Computed values

Ca4F10Mg (I4/m, tetragonal) | r2SCAN | hole effective mass in the ab plane 2.6 mₑ | hole effective mass along the c axis 2.1 mₑ
O17P6Sr2 (P2_1, monoclinic) | r2SCAN | hole mass 3° off the a-axis 14 mₑ | hole effective mass along the b axis 46 mₑ
ErH2K3O10Si3 (Pnma, orthorhombic) | r2SCAN | hole effective mass along the c axis 4.8 mₑ
C6H10N18O4 (P2_1/c, monoclinic) | r2SCAN+rVV10 | hole effective mass along the b axis 2.1 mₑ | hole mass along an axis tilted 25° from [10−1] 16 mₑ
AgBa2InO4 (P4/mmm, tetragonal) | r2SCAN | hole effective mass in the ab plane 0.48 mₑ
CaLaO6SbSr (P-1, triclinic) | r2SCAN | hole eff. mass (11° from c) 1.3 mₑ | hole mass along an axis tilted 11° from [1−10] 2.6 mₑ | hole mass along an axis tilted 2° from [110] 22 mₑ
Cs2SrP2O7 (C2/c) | r2SCAN | hole mass 2° off the a-axis 7.5 mₑ | hole effective mass along the b axis 9.1 mₑ | mh at 2° to the (001) plane normal 20 mₑ
HfLi2O6Te (R3, rhombohedral) | r2SCAN | hole effective mass in the ab plane 3.8 mₑ | hole effective mass along the c axis 3.0 mₑ
CsLaSe4 (P4/nbm, tetragonal) | r2SCAN+rVV10 | hole effective mass in the ab plane 0.41 mₑ
F4Fr3Rb (Cmmm, orthorhombic) | r2SCAN | mh* (∥ a) 1.4 mₑ | hole effective mass along the c axis 1.4 mₑ | hole effective mass along the b axis 10 mₑ
Cl6PbRb2Tl2 (C2/m, monoclinic) | r2SCAN+rVV10 | m*h (∥ [101]) 0.70 mₑ | hole effective mass along the b axis 3.7 mₑ | hole mass along an axis tilted 6° from [10−1] 16 mₑ
Na2Sn2Ge2O7 (P-3) | r2SCAN | hole effective mass in the ab plane 0.98 mₑ | hole effective mass along the c axis 0.99 mₑ
Bi3Mn4NO15 (P312, trigonal) | r2SCAN+U+rVV10 | hole effective mass in the ab plane 1.0 mₑ | hole effective mass along the c axis 1.7 mₑ
Ga2GeN4Zn (I-42m, tetragonal) | r2SCAN | hole effective mass in the ab plane 1.0 mₑ | hole effective mass along the c axis 0.85 mₑ
Cu3NbS3Se (R3m, rhombohedral) | r2SCAN | hole effective mass in the ab plane 0.96 mₑ | hole effective mass along the c axis 0.95 mₑ
Ac2Mn2O3Se2 (I4/mmm, tetragonal) | r2SCAN | hole effective mass in the ab plane 1.7 mₑ
Ag2F8GaSr (P2/m, monoclinic) | r2SCAN | hole effective mass along the b axis 3.8 mₑ | mh at 2° to the (001) plane normal 4.9 mₑ
C20H12ClO2PS (P-1, triclinic) | r2SCAN+rVV10 | hole mass along an axis tilted 9° from [10−1] 12 mₑ | hole mass along an axis tilted 5° from [1−11] 49 mₑ
AgInLa2Te5 (Cmc2_1, orthorhombic) | r2SCAN+rVV10 | hole effective mass along the c axis 0.38 mₑ | mh* (∥ a) 0.69 mₑ | hole effective mass along the b axis 2.0 mₑ
F13LiSb4 (I-4, tetragonal) | r2SCAN | hole effective mass in the ab plane 8.5 mₑ | hole effective mass along the c axis 10 mₑ
Bi4Nb2O11 (P-1, triclinic) | r2SCAN | effective mass of holes at 11° to the b-axis 2.5 mₑ | hole mass along an axis tilted 16° from [1−11] 10 mₑ | hole mass along an axis tilted 27° from [10−1] 16 mₑ
Cs2Na3H5 (C2/m) | r2SCAN | hole effective mass along the b axis 3.1 mₑ | hole eff. mass (4° from c) 3.3 mₑ | effective mass of holes at 4° to the bc-plane normal 9.2 mₑ
HgMn(SCN)4 (I-4) | r2SCAN | hole effective mass in the ab plane 14 mₑ | hole effective mass along the c axis 5.0 mₑ
BiS4TbTl2 (P2/m, monoclinic) | r2SCAN+rVV10 | mh at 3° to the (001) plane normal 0.29 mₑ | hole mass 3° off the a-axis 0.60 mₑ | hole effective mass along the b axis 0.64 mₑ